Simulation summary

[SevenNet-0 (machine-learned potential)] Ga4B2As5Sb in #156: unit-cell volume (12 atoms) = 248.1 Å³
[vdW-DF-cx] MoSnSe4 in #187: unit cell volume = 136.4 Å³, number of atoms in the cell = 6
[r2SCAN meta-GGA] Rb2PbTe3O12 in #166: unit-cell volume (hexagonal axes, 54 atoms) = 822.4 Å³
[r2SCAN meta-GGA] Ca3Al11 in #71: volume of the unit cell = 566.2 Å³, number of atoms in the cell = 28
[r2SCAN meta-GGA] AlIn3N2PAs in #6: unit cell volume (8 atoms) = 153.5 Å³
[rev-vdW-DF2] AsP3 in #160: volume of the conventional unit cell (hexagonal axes, 12 atoms) = 238.1 Å³
[PBE+D3(BJ)] Al2Se2Te in #160: cell volume (hexagonal axes) = 340.8 Å³, number of formula units Z = 3
[DFT (PBEsol)] RbAgC2 in #131: unit cell volume (8 atoms) = 212.5 Å³
[MS-B86bl] SrCaAg4S4 in #12: volume of the unit cell = 439.3 Å³, number of atoms in the cell = 20, volume per atom = 21.97 Å³
[r2SCAN meta-GGA] NaFeAlH6 in #216: cell volume V (36 atoms) = 301.7 Å³
[DFT (PBEsol)] FePt6Cu in I4/mmm: unit cell volume = 227.3 Å³, number of formula units Z = 2
[r2SCAN meta-GGA] CaPtCuGa2 in #119: cell volume = 182.0 Å³, number of formula units Z = 2, volume per atom = 18.20 Å³
[DFT (PBE)] Ta2TiNbO8 in #44: cell volume (24 atoms) = 282.2 Å³
[PBE+D3(BJ)] Janus SnSSe in #156: unit cell volume = 72.12 Å³, number of atoms in the cell = 3
[r2SCAN meta-GGA] AgPdSe3 in #12: volume of the unit cell (20 atoms) = 438.2 Å³
[DFT (PBEsol)] Ca5Ag in #123: unit cell volume = 208.4 Å³, number of atoms in the cell = 6